Simulation summary

DFT (r2SCAN) predicts that Ca3PCl3 in Pm-3m has a volume of the conventional unit cell of 183.3 Å³, a number of formula units Z of 1 and a volume per atom of 26.18 Å³.